First-principles data

monoclinic NaSbTe₂ (space group Cc, monoclinic), start: HSE06 / G₀W₀@HSE06 (with r2SCAN's spin-orbit coupling added) / minimum direct G0W0 band gap with spin-orbit coupling (HSE06 starting point): 1.16 eV / E_g^dir − E_g (HSE06+G0W0, with SOC): 0.11 eV